Calculated properties

Sn3SeS2 [C2/c] was studied in r2SCAN+rVV10, where its NN Sn–S separation equals 2.84 Å and its NN Sn–Se separation equals 2.93 Å.